First-principles data

| Formula | Symmetry | Case | Functional | Remark | Formation enthalpy [eV/atom] | expt. |
|---|---|---|---|---|---|---|
| monoclinic Mg2Ni9O13 | Cm | - | r²SCAN | - | -1.38 | - |
| TiRuO4 | I41md | - | r²SCANh | - | -2.25 | - |
| tetragonal Zn3As2 | P42/nmc | - | vdW-DF2 | - | -0.19 | formation enthalpy = -136 kJ/mol |
| hexagonal TiCuGa | P-62m | - | WC | doubtful: it includes the strain energy of another functional's geometry | -0.30 | - |
| GaAl2P2As | Imm2 | - | r²SCAN | - | -0.63 | - |
| FrNiH | Cmcm | - | LDA | doubtful: it includes the strain energy of another functional's geometry | 0.05 | - |
| triclinic Ca6YMn(BO3)6 | P-1 | - | r²SCAN+U | - | -3.10 | - |
| HfZrPtS3Se3 | Cm | - | r²SCAN+D3(BJ) | - | -1.26 | - |
| monoclinic FeRuRh3 | P21/m | - | r²SCAN | - | -0.02 | - |
| tetragonal Ca2Rh4InGe3 | P-4m2 | - | r²SCAN | - | -0.74 | - |
| trigonal KCdSbBr6 | P312 | - | PET-OMAD-S (machine-learned potential) | - | -1.07 | - |
| cubic Mn3CoSi | P213 | - | r²SCAN | - | -0.28 | - |
| tetragonal Au3In | I4/mmm | - | r²SCAN | - | -0.13 | - |
| trigonal NaSi2 | P-3m1 | - | r²SCAN | - | 0.05 | - |
| Mn0.25Fe0.75CoP | Pnma | random alloy | r²SCAN | - | -0.48 | - |
| PrNi5 | P6/mmm | - | vdW-DF3-opt2 | - | -0.29 | formation enthalpy = -160.6 kJ/mol, or -0.2774 eV/atom (CaCu5 type) |